First-principles data

* Ta₄Nb (space group I4/m): DFT-r2SCAN superconducting pairing gap 1.7 meV, relative spread of SC gap values 24 %, London magnetic penetration depth 37 nm, superconducting coherence length 33 nm, electronic specific heat coefficient γ including electron-phonon enhancement 31 mJ/(K² mol of formula units), D(EF) including both spins 1.27 per eV per atom
* ordered MnI₁.₅Cl₀.₅ (space group C2/m): r2SCAN+U+rVV10 effective mass of holes in the b direction 0.33 m_e, hole effective mass at 11° from the c axis 36 m_e